Simulation summary

* NaMn<sub>2</sub>SbTe in I4mm: DFT-r2SCAN largest altermagnetic splitting 0.44 eV, mean altermagnetic splitting 0.200 eV, lead of the best altermagnetic order over the best other 3.2 meV per magnetic atom
* W<sub>3</sub>MoS<sub>4</sub>I<sub>4</sub> in R3m: DFT-r2SCAN formation energy -0.57 eV/atom
* ordered Ge<sub>0.1875</sub>Si<sub>0.8125</sub> in Pm, (001) biaxial strain, ε = +1.5%: PBE0@PBE theoretical band gap 1.70 eV
* K3VO4 in Pnma, no spin: r²SCAN+U density 2.77 g/cm³
* ordered Hf<sub>0.5</sub>Ti<sub>0.5</sub>S<sub>2</sub> in C2/c, two-dimensional (2D) nanosheet, 2 ML: PBE+D3(BJ) cleavage energy 0.48 J/m2
* BaSb<sub>2</sub>Se<sub>2</sub>S<sub>2</sub> in P-1: DFT-r2SCAN density 4.42 g/cm³, energy above competing phases 37 meV/atom, cohesive energy 3.51 eV/atom
* Na₂ZnGeS₄ in I4̄: DFT-r2SCAN formation energy -0.99 eV/atom
* Li<sub>4</sub>SnS<sub>4</sub> in I4<sub>1</sub>/a: TASK theoretical excess of the least direct gap over the band gap in TASK 0.16 eV
* rhombohedral GdOF, gap: HSE06, wavelength: 589, thickness: 500: r²SCAN with independent particles and HSE06's gap, at 589 nm refractive index at 589 nm, if that lies below the direct gap 1.84, birefringence at 589 nm, if that lies below the direct gap 0.025
* NaMnSbO<sub>4</sub> in Imma: r²SCAN+U density 4.96 g/cm³
* TaOs<sub>6</sub>Ir<sub>3</sub> in P2<sub>1</sub>/m: DFT-r2SCAN density 21.99 g/cm³, energy above competing phases 51 meV/atom, cohesive energy 8.05 eV/atom, states at Fermi level 0.52 per eV per atom
* TlSn<sub>4</sub>SbO<sub>12</sub> in P2<sub>1</sub>2<sub>1</sub>2: DFT-r2SCAN mean electron effective mass 0.19 m_e